1. CrPt$_{14}$V [P4/mmm]: DFT-r2SCAN largest local spin moment inside an integration sphere 2.97 μ_B
2. Ir$_2$NiTa [P4/mmm]: DFT-r2SCAN real part of the dielectric function at 633 nm 22, imaginary part of the dielectric constant at a wavelength of 633 nm 37
3. BiK$_2$PbSb [Ima2]: rev-vdW-DF2 E$_f$ -0.21 eV atom⁻¹
4. AlO$_6$Sc$_3$ [R$\bar{3}$], n-type conduction: HSE06+SOC S (300 K, doping 1e+18 cm⁻³) -649 μV K⁻¹, S (300 K, doping 1e+19 cm⁻³) -451 μV K⁻¹, S (300 K, doping 1e+20 cm⁻³) -261 μV K⁻¹, S (300 K, doping 1e+21 cm⁻³) -121 μV K⁻¹
5. BeHgS$_3$Zn [Imm2]: GLLB-SC theoretical minimum direct band gap 2.468 eV
6. LaN$_2$OTa [Pmc2$_1$]: DFT-r2SCAN hole effective mass along [100] 1.3 mₑ, effective mass of holes in the c direction 3.0 mₑ, effective hole mass parallel to b 3.2 mₑ
7. MgAs$_4$(100) (P4$_1$2$_1$2)/MoO$_3$(100) (Pnma): r²SCAN+rVV10 work of separation (WoS) 0.51 J/m², d$_{min}$ (film–substrate) 1.95 Å, interface dipole (ID) -2.17 eV
8. (0001)-oriented LaO$_{12}$Sb$_5$ surface [R$\bar{3}$m], terminated by a half-occupied layer of La over Sb, from the bulk band edges: DFT-r2SCAN surface ionization potential 6.21 eV
9. Mn3F8 [P-1]: r²SCAN+U atomic volume 12.6 A^3/atom
10. NbAs(103) (I4$_1$md)/Ni$_3$Sn$_4$(100) (C2/m): r²SCAN+rVV10 d$_{min}$ (film–substrate) 2.29 Å, contact potential difference Φ(NbAs) − Φ(Ni$_3$Sn$_4$) 0.44 eV
11. CuAlSiSe4 [I-4], at 600 K: DFT-r2SCAN wavenumber below which vibrational modes carry 50% of the heat current 35 1/cm, wavenumber below which vibrational modes carry 90% of the heat current 62 1/cm
12. CsEuMgSe$_3$ [Cmcm]: r²SCAN+rVV10 mean Bader atomic volume of cesium 39.3 Å³, mean Bader atomic volume of europium 18.9 Å³, mean Bader atomic volume of magnesium 6.5 Å³, mean Bader atomic volume of selenium 42.9 Å³
13. LaTa3O9 [Pnma]: DFT-r2SCAN mean Bader atomic volume of lanthanum 17.8 Å³, mean Bader atomic volume of tantalum 8.9 Å³, mean Bader atomic volume of oxygen 12.7 Å³
14. Ir(111) on La2O3(0001) (A-type sesquioxide structure): r²SCAN+rVV10 with HSE06 band edges electron barrier height 2.92 eV
15. Au$_2$F$_8$La [I422]: DFT-r2SCAN (remark: has imaginary modes) wavenumber of the most imaginary phonon mode -309 1/cm
16. La5Ru3Zn2 [I213]: DFT-r2SCAN K$_0$ 73 GPa